In4Sn4BiSb3 (No. 215) / LDA / unit cell volume 370.0 Å³ / number of atoms in the cell 12
gadolinium titanate (No. 227) / HSE06 / volume of the unit cell 1048 Å³ / number of atoms in the cell 88
Sb3Te4 (R-3m) / r2SCAN+D4 / cell volume (hexagonal axes, Z = 3) 676.8 Å³
ZrCo2P2 (No. 164) / MACE-MPA-0 (machine-learned potential) / unit cell volume (5 atoms) 70.51 Å³
InAl7As5Bi3 (R3m) / PBE0+SOC / unit-cell volume (hexagonal axes) 1282 Å³ / number of atoms in the cell 48 / volume per atom 26.70 Å³
Cs2Na2HgP2 (No. 166) / BLYP+D3(BJ) / unit cell volume (hexagonal axes) 721.7 Å³ / number of formula units Z 3 / volume per atom 34.37 Å³
LiH4PCO3 (No. 14) / r2SCAN+D3(BJ) (remark: doubtful: the cell isn't fully relaxed) / volume of the conventional unit cell 385.3 Å³ / number of atoms in the cell 40 / volume per atom 9.632 Å³
NbWSe4 (No. 51) / HSE06+D3(BJ) / conventional cell volume 235.2 Å³ / number of atoms in the cell 12 / volume per atom 19.60 Å³
β-HgS (F-43m) / PBEsol / unit cell volume 202.9 Å³ / number of formula units Z 4 / volume per atom 25.36 Å³
La2GeMoO8 (No. 82) / r2SCAN+D3(BJ) / unit cell volume 324.7 Å³ / number of atoms in the cell 24
MgAu8Sn2 (No. 71) / r2SCAN / unit-cell volume 423.9 Å³ / number of formula units Z 2
SrPbCu4O4 (No. 14) / r2SCAN+U / cell volume 616.0 Å³ / number of atoms in the cell 40
monoclinic carbon tetrabromide (No. 15) / PET-OMAD-S+D3(BJ) (machine-learned potential) / unit cell volume (160 atoms) 4346 Å³ / volume per atom 27.16 Å³
Au2InGa2 (No. 194) / optB86b-vdW / cell volume (Z = 2) 204.5 Å³
LaCrRh6 (No. 123) / HSE06 / unit cell volume (8 atoms) 120.4 Å³
BeNiO3 (R3m) / r2SCAN+rVV10 / volume of the conventional unit cell (hexagonal axes) 131.8 Å³ / number of atoms in the cell 15
cubic titanium dioxide (No. 225) / LDA / cell volume (Z = 4) 105.9 Å³
TaW5Nb (No. 42) / MACE-MPA-0 (machine-learned potential) / unit cell volume 465.7 Å³ / number of formula units Z 4
Li4CdGeO4 (No. 12) / PBEsol / volume of the unit cell 214.1 Å³ / number of atoms in the cell 20
ZnLa2O4 (No. 139) / MACE-MPA-0+D3(BJ) (machine-learned potential) / unit cell volume 192.2 Å³ / number of atoms in the cell 14
Sr2Zn2InGa5 (C2) / r2SCAN+SOC / unit cell volume 427.4 Å³ / number of formula units Z 2 / volume per atom 21.37 Å³
InGa2Al3Sb6 (Pm) / MACE-MPA-0 (machine-learned potential) / unit cell volume (12 atoms) 370.0 Å³
Na2Se5 (No. 12) / PET-MAD-S 1.6 (machine-learned potential) / unit cell volume (Z = 2) 352.6 Å³
Zn3Ge (No. 139) / r2SCAN / cell volume 124.3 Å³ / number of atoms in the cell 8
PdNiSi4 (No. 123) / PBEsol / unit-cell volume 86.53 Å³ / number of formula units Z 1
Co3AgAu3 (No. 107) / PBEsol / volume of the conventional unit cell 198.8 Å³ / number of atoms in the cell 14
rock-salt gallium phosphide (No. 225) / PBE / cell volume V (8 atoms) 137.6 Å³ / volume per atom 17.20 Å³
MgZn4SeTe4 (No. 160) / PBEsol / conventional cell volume (hexagonal axes) 833.1 Å³ / number of atoms in the cell 30
CrRu2Si (R-3m) / PBEsol / unit cell volume (hexagonal axes, Z = 3) 150.3 Å³
Nb6SnBi (No. 200) / HSE06 / unit cell volume (Z = 1) 149.5 Å³
VPd2Cu (No. 123) / HSE06 / cell volume V (Z = 1) 54.55 Å³
Na3RuBr7 (No. 8) / r2SCAN+rVV10 / cell volume V 696.7 Å³ / number of formula units Z 2